DFT results

Q: What does hybrid DFT (HSE06) give for potassium octafluororhenate(VI) (Pnma)?
A: The calculated smallest direct gap is 4.17 eV.

Task: estimate the DFT (r2SCAN) result for Heusler MgPd2Sb.
Answer: Im ε_inter at ħω = 0.5 eV 32, Im ε_inter at ħω = 0.75 eV 18, Im ε_inter at ħω = 1 eV 14, Im ε_inter at ħω = 1.25 eV 9.4, Im ε_inter at ħω = 1.5 eV 5.0 and Im ε_inter at ħω = 2 eV 12

Task: estimate the DFT (r2SCAN) result for Na3RhH6 (Pnma).
Answer: Na phonon band center 158 cm^-1, Rh phonon band center 158 cm^-1 and H phonon band center 1054 cm^-1

Task: estimate the DFT (r2SCAN) result for ZrTaSiGe3 (Pmm2) (1 + 1 superlattice).
Answer: electronic density of states near the Fermi level (within about 0.4 eV) 0.456 states/eV per atom

Task: estimate the DFT (r2SCAN) result for a Eu_Si center in Si-N-O glass (40 at.% N and 20 at.% O, balance Si) (site average) (remark: the same calculation in HSE06 failed its lab check in oxides; a learned potential made the glass).
Answer: acceptor ionization energy (0/−1) 0.74 eV and (−1/−2) level relative to the valence band maximum 2.83 eV

Task: estimate the PET-MAD-S 1.6 (machine-learned potential) result for tetragonal AGS (under uniaxial strain of -1.5% in the [001] direction).
Answer: lowest optical phonon frequency at Γ (imaginary shown as negative) 38.58 cm^-1

Q: What does the study of adsorption in HSE06+D4 (starting from r2SCAN's structures) give for the Rb2Au17(10-11) surface (R-3m) (remark: on one of two sides that nearly tie)?
A: The H adsorption energy (HSE06+D4) is -0.25 eV, the adsorption energy E_ads of CO calculated using HSE06 with the D4 dispersion correction is -0.60 eV and the ΔΔE_ads(H − CO) with the D4-corrected HSE06 hybrid functional is 0.35 eV.

Q: What does DFT (r2SCAN) give for Y2CoNi3As4 (P-4m2) (remark: metallic, and in good metals electrons carry most of the heat)?
A: The K/μ is 2.43, the P-wave velocity VP is 5.23 km/s, the S-wave velocity VS is 2.70 km/s, the Debye sound velocity vD is 3.02 km/s, the Debye characteristic temperature is 358 K and the minimum lattice contribution to the thermal conductivity is 0.94 W/(m K).

Q: What does r2SCAN+rVV10 give for Pt2TiSiS6 (P63/mmc) (remark: the magnetic order is undecided)?
A: The maximum local moment m_max is 0.12 μB, the magnetization is 0.03 T, the magnitude of the spin polarization at the Fermi level is 6 % and the magnetic energy difference ΔE = E_other − EFM (lowest-energy other order) is 2 meV per magnetic atom.

Task: estimate the r2SCAN+SOC result for LiRhGeO4 (Imma).
Answer: spin splitting ΔEVB 0.00 meV, valence-band spin-splitting coefficient α 0.00 eV Å, conduction-band spin splitting 0.00 meV and CB spin-splitting coefficient α 0.00 eV Å

Task: estimate the r2SCAN shifted to the HSE06 gap result for zircon-type gadolinium vanadate.
Answer: RI (long-wavelength limit) 2.05, optical dielectric constant 4.20, n(589 nm) 2.10, Δn (long-wavelength limit) 0.161, birefringence at 589 nm 0.175 and νd 28

Task: estimate the DFT (r2SCAN) result for Ba3SrZn2W2O12 (R3m) (remark: signs depend on the cell's orientation).
Answer: electronic contribution to the electro-optic coefficient r22 -0.04 pm/V, electronic contribution to the electro-optic coefficient r33 0.05 pm/V, electronic contribution to the electro-optic coefficient r51 -0.01 pm/V and electronic contribution to the electro-optic coefficient r13 -0.01 pm/V

Q: What does hybrid DFT (HSE06) give for Cs2NiO2 (I4/mmm)?
A: The largest magnitude of the magnetisation integrated over one Ni-centred atomic sphere is 1.41 μB and the largest magnitude of the magnetisation integrated over one O-centred atomic sphere is 0.26 μB.

Q: What does hybrid DFT (HSE06) give for an As_Al center in Al2SbAs (P-4m2)?
A: The (+2/+1) level relative to the valence band maximum is 0.34 eV, the (+2/+1) level's depth below the conduction band minimum is 1.04 eV, the (+1/0) level relative to the valence band maximum is 0.75 eV and the donor ionization energy (+1/0) is 0.63 eV.

Q: What does r2SCAN+D3(BJ) give for TaPt2S2Se4 (P3m1) (under uniaxial strain of +1% in the [11-20] direction)?
A: The electronic density of states near the Fermi level (within about 0.2 eV) is 0.259 states/eV per atom, the E_strained − E_unstrained is 0.840 meV/atom and the uniaxial stress (+ tensile, − compressive) is 1.252 GPa.

Q: What does DFT (r2SCAN) give for lead zirconium oxide (R-3c)?
A: The dE_g/dP is 2.3 meV/GPa, the calculated slope of Eg versus the natural logarithm of volume is -0.39 eV, the calculated logarithmic volume derivative of the minimum direct bandgap is -0.39 eV and the bulk modulus (K) is 167 GPa.
Measurements on PbZrO3 (orthorhombic perovskite, Pbam) find a bulk modulus of 154 GPa.